Computed values

magnesium iron osmium oxide Mg2FeOsO6 [R3] / r2SCAN+U / magnetisation μ0M: 0.22 T